Simulation summary

amorphous Ta52Al25La23 oxide by r2SCAN with HSE06's shift (remark: a learned potential made the glass) -> theoretical Tauc gap energy E_T 4.974 eV, real part of the refractive index at 633 nm 1.992
amorphous 73.9In2O3–26.1WO3 (mol%) by r2SCAN with HSE06's shift (remark: a learned potential made the glass) -> theoretical Tauc gap energy E_T 3.032 eV, real part of the refractive index at 633 nm 2.119
amorphous 80SiO2–20MgO (mol%) by r2SCAN with HSE06's shift (remark: a learned potential made the glass) -> theoretical Tauc gap energy E_T 6.52 eV, real part of the refractive index at 633 nm 1.508
amorphous Si37Se63 by r2SCAN with HSE06's shift (remark: a learned potential made the glass; this method failed a lab check: Tauc gap, between like materials) -> theoretical Tauc gap energy E_T 2.407 eV
amorphous Al55Na27Zr18 oxide by r2SCAN with HSE06's shift (remark: a learned potential made the glass) -> theoretical Tauc gap energy E_T 5.657 eV, real part of the refractive index at 633 nm 1.701
amorphous Si0.59Zr0.22Al0.19O0.603N0.868 by r2SCAN with HSE06's shift (remark: a learned potential made the glass) -> theoretical Tauc gap energy E_T 3.675 eV, real part of the refractive index at 633 nm 2.069
amorphous Al0.73Ca0.16B0.11O1.276N0.096 by r2SCAN with HSE06's shift (remark: a learned potential made the glass) -> theoretical Tauc gap energy E_T 5.244 eV, real part of the refractive index at 633 nm 1.689
amorphous 50.6HfO2–34.5TiO2–14.9Nb2O5 (mol%) by r2SCAN with HSE06's shift (remark: a learned potential made the glass) -> theoretical Tauc gap energy E_T 4.21 eV, real part of the refractive index at 633 nm 2.193